Computed values

With r2SCAN+rVV10, we obtain for Bi2SrBa2 (Cmc2_1) (remark: without LO-TO splitting) a top zone-centre optical mode of 143 cm-1.

Calculations on FeTa4As (P4/mcc) with r²SCAN yield a resistivity × MFP, worst axis of 34.3 ×10⁻¹⁶ Ω m² and a transport spin polarization of 5 %.